When MnP2 (space group Pnnm) is calculated with r²SCAN, the cell volume V (Z = 2) is 81.42 Å³.
We ran PET-OMAD-S (machine-learned potential) on Rb$_2$PbTe$_2$ (space group Ibam, no. 72) and found that its cell volume V (Z = 4) is 913.1 Å³.
When PbRh$_3$O$_6$ (space group Cmcm, no. 63) is calculated with r²SCAN, the cell volume V (40 atoms) is 560.8 Å³.
When Cd4HgTe5 (space group I-4) is calculated with Stillinger-Weber (force field), the cell volume V is 678.5 Å³, the number of formula units Z is 2 and the volume per atom is 33.92 Å³.